- calcite-type cobalt carbonate: r²SCAN volume of the conventional unit cell (hexagonal axes, Z = 6) 277.5 Å³
- CsSnH2Br (Cm): HSE06 unit-cell volume 307.4 Å³, number of formula units Z 2
- N3H12NaSn4F12 (P1, No. 1): HSEsol unit-cell volume (32 atoms) 384.0 Å³
- silver chloride (P6_3mc, No. 186): LDA unit cell volume 98.33 Å³, number of formula units Z 2
- MgIn2SiO6 (R-3): PBEsol unit cell volume (hexagonal axes, 30 atoms) 307.7 Å³, volume per atom 10.26 Å³
- ZrSc2As2Se2 (R3m, No. 160): r²SCAN+rVV10 unit cell volume (hexagonal axes) 473.6 Å³, number of atoms in the cell 21
- ThI2Br2 (C2/m, No. 12): r²SCAN+rVV10 cell volume V 791.0 Å³, number of formula units Z 4
- WInO3 (P-1, No. 2): r²SCAN cell volume (80 atoms) 1284 Å³
- Al5Co4Ir (Cmmm, No. 65): PET-OMat-S (machine-learned potential) unit cell volume 241.9 Å³, number of atoms in the cell 20
- HgInPSe (R3m): PET-OMat-S (machine-learned potential) volume of the conventional unit cell (hexagonal axes, 12 atoms) 340.3 Å³, volume per atom 28.36 Å³
- Ge5Se5S (Cm, No. 8): PBEsol unit cell volume 475.1 Å³, number of atoms in the cell 22, volume per atom 21.60 Å³
- MoNbO5 (I4mm, No. 107): CHGNet 0.3.0 (machine-learned potential) unit cell volume (14 atoms) 267.1 Å³